C16H11ClN2OS2 [P-1, triclinic] by r2SCAN+rVV10 shifted to the HSE06 gap -> refractive index at long wavelengths 1.88, electronic permittivity 3.55, refractive index at 589 nm 1.97, birefringence at long wavelengths 0.442, birefringence at 589 nm 0.550, Abbe number 11
SrIrGa [P-6m2, hexagonal] by r2SCAN -> states at the Fermi level 0.39 per eV per atom